{"formula": "Cd5S2Se3", "sg": "C2/m", "xc": "MACE-MPA-0 (machine-learned potential)", "volume of the unit cell (20 atoms) [Å³]": 452.1}
{"formula": "SnZrGe2O8", "sg": "P-1", "xc": "vdW-DF-cx", "volume of the unit cell [Å³]": 124.0, "number of formula units Z": 1}
{"formula": "Al5CoNb", "sg": "P4/mmm", "xc": "r2SCAN", "volume of the unit cell [Å³]": 106.0, "number of formula units Z": 1}
{"formula": "Al4YSr", "sg": "F-43m", "xc": "HSE06", "volume of the unit cell (Z = 4) [Å³]": 522.7}
{"formula": "Ir2Ta", "sg": "Cmcm", "xc": "r2SCAN", "volume of the unit cell [Å³]": 184.0, "number of atoms in the cell": 12, "volume per atom [Å³]": 15.33}
{"formula": "AgNiSn", "sg": "F-43m", "xc": "r2SCAN", "volume of the unit cell (12 atoms) [Å³]": 218.4}
{"formula": "Ga2Si2O7", "sg": "C2/m", "xc": "HSE06", "volume of the unit cell [Å³]": 228.6, "number of formula units Z": 2}
{"formula": "pyrochlore Ru2Eu2O7", "xc": "r2SCAN", "volume of the unit cell (88 atoms) [Å³]": 1089}
{"formula": "Ni2La2GeP", "sg": "P-6m2", "xc": "MACE-MPA-0 (machine-learned potential)", "volume of the unit cell (6 atoms) [Å³]": 122.8, "volume per atom [Å³]": 20.46}
{"formula": "Sr2Pd3ZnGa4", "sg": "P-4m2", "xc": "HSE06", "volume of the unit cell (10 atoms) [Å³]": 203.7, "volume per atom [Å³]": 20.37}
{"formula": "PtFeSi2", "sg": "P2_1", "xc": "PBEsol", "volume of the unit cell [Å³]": 98.53, "number of formula units Z": 2}
{"formula": "ferroelectric lithium metatantalate", "sg": "R3c", "xc": "PET-OMAD-S (machine-learned potential)", "volume of the unit cell (hexagonal axes) [Å³]": 314.7, "number of atoms in the cell": 30}